Calculations on RhNi in P4/mmm with DFT (r2SCAN) yield a volume of 12.2 Å³/atom.